Calculated properties

Within r2SCAN+rVV10 shifted to the HSE06 gap, AgSnSbSe3 (No. 11) is found to have a theoretical excess of the optical onset over the energy gap of 0.23 eV, a direct optical absorption onset E_onset at 10 μm⁻¹ of 1.53 eV, a direct absorption coefficient at 589 nm of 47 per μm and an ideal solar cell efficiency for a 0.5 μm thick absorber with direct absorption only of 24.1 %.
Within r2SCAN+rVV10 shifted to the HSE06 gap, MoS2 (molybdenum disulfide) (No. 194) is found to have a theoretical excess of the optical onset over the energy gap of 0.42 eV, a direct optical absorption onset E_onset at 10 μm⁻¹ of 2.18 eV, a direct absorption coefficient at 589 nm of 0.00 per μm and an ideal solar cell efficiency for a 0.5 μm thick absorber with direct absorption only of 14.8 %.
Li4Y3NpSe8 (No. 166) was studied in r2SCAN shifted to the HSE06 gap, where its theoretical excess of the optical onset over the energy gap equals 0.06 eV, its direct optical absorption onset E_onset at 10 μm⁻¹ equals 3.90 eV, its direct absorption coefficient at 589 nm equals 2.7 per μm and its ideal solar cell efficiency for a 0.5 μm thick absorber with direct absorption only equals 24.2 %.
Within r2SCAN+rVV10 shifted to the HSE06 gap, C18H12CoN2S2 (No. 14) is found to have a theoretical excess of the optical onset over the energy gap of 0.16 eV, a direct optical absorption onset E_onset at 10 μm⁻¹ of 2.47 eV, a direct absorption coefficient at 589 nm of 0.61 per μm and an ideal solar cell efficiency for a 0.5 μm thick absorber with direct absorption only of 18.8 %.
Within r2SCAN shifted to the HSE06 gap, BiRhO3 (No. 63) is found to have a theoretical excess of the optical onset over the energy gap of 0.35 eV, a direct optical absorption onset E_onset at 10 μm⁻¹ of 2.52 eV, a direct absorption coefficient at 589 nm of 0.00 per μm and an ideal solar cell efficiency for a 0.5 μm thick absorber with direct absorption only of 13.1 %.
VO2 (vanadium dioxide) (No. 15) was studied in r2SCAN+U shifted to the HSE06 gap, where its theoretical excess of the optical onset over the energy gap equals 0.17 eV, its direct optical absorption onset E_onset at 10 μm⁻¹ equals 2.63 eV, its direct absorption coefficient at 589 nm equals 0.00 per μm and its ideal solar cell efficiency for a 0.5 μm thick absorber with direct absorption only equals 12.5 %.
Within r2SCAN shifted to the HSE06 gap, BiGaO2S (P4mm) is found to have a theoretical excess of the optical onset over the energy gap of 1.30 eV, a direct optical absorption onset E_onset at 10 μm⁻¹ of 4.23 eV, a direct absorption coefficient at 589 nm of 0.00 per μm and an ideal solar cell efficiency for a 0.5 μm thick absorber with direct absorption only of 0.5 %.
TlNpGeO5 (No. 15) was studied in r2SCAN shifted to the HSE06 gap, where its theoretical excess of the optical onset over the energy gap equals 0.06 eV, its direct optical absorption onset E_onset at 10 μm⁻¹ equals 4.23 eV, its direct absorption coefficient at 589 nm equals 0.00 per μm and its ideal solar cell efficiency for a 0.5 μm thick absorber with direct absorption only equals 8.8 %.
BiRuSbO6 (No. 163) was studied in r2SCAN shifted to the HSE06 gap, where its theoretical excess of the optical onset over the energy gap equals 0.03 eV, its direct optical absorption onset E_onset at 10 μm⁻¹ equals 1.79 eV, its direct absorption coefficient at 589 nm equals 25 per μm and its ideal solar cell efficiency for a 0.5 μm thick absorber with direct absorption only equals 27.1 %.
Within r2SCAN+U+rVV10 shifted to the HSE06 gap, K3Ti2Br9 (No. 4) is found to have a theoretical excess of the optical onset over the energy gap of 0.07 eV, a direct optical absorption onset E_onset at 10 μm⁻¹ of 3.88 eV, a direct absorption coefficient at 589 nm of 0.00 per μm and an ideal solar cell efficiency for a 0.5 μm thick absorber with direct absorption only of 5.7 %.
AcMn2SnO6 (No. 1) was studied in r2SCAN+U shifted to the HSE06 gap, where its theoretical excess of the optical onset over the energy gap equals 0.11 eV, its direct optical absorption onset E_onset at 10 μm⁻¹ equals 2.73 eV, its direct absorption coefficient at 589 nm equals 0.00 per μm and its ideal solar cell efficiency for a 0.5 μm thick absorber with direct absorption only equals 8.1 %.
Within r2SCAN shifted to the HSE06 gap, TlGeRuO6 (No. 149) is found to have a theoretical excess of the optical onset over the energy gap of 0.16 eV, a direct optical absorption onset E_onset at 10 μm⁻¹ of 2.45 eV, a direct absorption coefficient at 589 nm of 0.00 per μm and an ideal solar cell efficiency for a 0.5 μm thick absorber with direct absorption only of 16.1 %.
Within r2SCAN+rVV10 shifted to the HSE06 gap, K4HgSb2 (R-3m) is found to have a theoretical excess of the optical onset over the energy gap of 0.48 eV, a direct optical absorption onset E_onset at 10 μm⁻¹ of 2.33 eV, a direct absorption coefficient at 589 nm of 1.8 per μm and an ideal solar cell efficiency for a 0.5 μm thick absorber with direct absorption only of 18.8 %.
BiCu2InSe4 (No. 121) was studied in r2SCAN shifted to the HSE06 gap with spin–orbit coupling, where its theoretical excess of the optical onset over the energy gap equals 0.35 eV, its direct optical absorption onset E_onset at 10 μm⁻¹ equals 1.53 eV, its direct absorption coefficient at 589 nm equals 22 per μm and its ideal solar cell efficiency for a 0.5 μm thick absorber with direct absorption only equals 20.9 %.
Within r2SCAN shifted to the HSE06 gap with spin–orbit coupling, Zn3AsAt3 (No. 6) is found to have a theoretical excess of the optical onset over the energy gap of 0.07 eV, a direct optical absorption onset E_onset at 10 μm⁻¹ of 2.67 eV, a direct absorption coefficient at 589 nm of 5.1 per μm and an ideal solar cell efficiency for a 0.5 μm thick absorber with direct absorption only of 29.4 %.
Within r2SCAN+rVV10 shifted to the HSE06 gap, AuSb2Xe2F12 (No. 2) is found to have a theoretical excess of the optical onset over the energy gap of 0.03 eV, a direct optical absorption onset E_onset at 10 μm⁻¹ of 3.72 eV, a direct absorption coefficient at 589 nm of 0.00 per μm and an ideal solar cell efficiency for a 0.5 μm thick absorber with direct absorption only of 3.7 %.
Within r2SCAN shifted to the HSE06 gap, La2TcO5 (No. 87) is found to have a theoretical excess of the optical onset over the energy gap of 0.02 eV, a direct optical absorption onset E_onset at 10 μm⁻¹ of 3.31 eV, a direct absorption coefficient at 589 nm of 2.6 per μm and an ideal solar cell efficiency for a 0.5 μm thick absorber with direct absorption only of 19.7 %.
Within r2SCAN shifted to the HSE06 gap, Sc2O2Se (P63/mmc) is found to have a theoretical excess of the optical onset over the energy gap of 0.79 eV, a direct optical absorption onset E_onset at 10 μm⁻¹ of 3.24 eV, a direct absorption coefficient at 589 nm of 0.00 per μm and an ideal solar cell efficiency for a 0.5 μm thick absorber with direct absorption only of 3.6 %.
Within r2SCAN shifted to the HSE06 gap, NiMnSe2 (P-3m1) is found to have a theoretical excess of the optical onset over the energy gap of 0.39 eV, a direct optical absorption onset E_onset at 10 μm⁻¹ of 1.82 eV, a direct absorption coefficient at 589 nm of 26 per μm and an ideal solar cell efficiency for a 0.5 μm thick absorber with direct absorption only of 20.7 %.
Within r2SCAN+rVV10 shifted to the HSE06 gap, WTe2 (tungsten ditelluride) (No. 187) is found to have a theoretical excess of the optical onset over the energy gap of 0.00 eV and an ideal solar cell efficiency for a 0.5 μm thick absorber with direct absorption only of 32.6 %.
Rh2Sn3S3 (No. 148) was studied in r2SCAN shifted to the HSE06 gap, where its theoretical excess of the optical onset over the energy gap equals 0.13 eV, its direct optical absorption onset E_onset at 10 μm⁻¹ equals 2.09 eV, its direct absorption coefficient at 589 nm equals 11 per μm and its ideal solar cell efficiency for a 0.5 μm thick absorber with direct absorption only equals 27.4 %.
SnNbMoO6 (No. 102) was studied in r2SCAN+U shifted to the HSE06 gap, where its theoretical excess of the optical onset over the energy gap equals 0.03 eV, its direct optical absorption onset E_onset at 10 μm⁻¹ equals 2.70 eV, its direct absorption coefficient at 589 nm equals 0.88 per μm and its ideal solar cell efficiency for a 0.5 μm thick absorber with direct absorption only equals 21.6 %.
MnInCl6 (No. 5) was studied in r2SCAN+U+rVV10 shifted to the HSE06 gap, where its theoretical excess of the optical onset over the energy gap equals 0.15 eV, its direct optical absorption onset E_onset at 10 μm⁻¹ equals 2.56 eV, its direct absorption coefficient at 589 nm equals 0.00 per μm and its ideal solar cell efficiency for a 0.5 μm thick absorber with direct absorption only equals 18.2 %.
Nb3SBrCl6 (No. 156) was studied in r2SCAN+rVV10 shifted to the HSE06 gap, where its theoretical excess of the optical onset over the energy gap equals 0.00 eV, its direct optical absorption onset E_onset at 10 μm⁻¹ equals 1.90 eV, its direct absorption coefficient at 589 nm equals 11 per μm and its ideal solar cell efficiency for a 0.5 μm thick absorber with direct absorption only equals 28.3 %.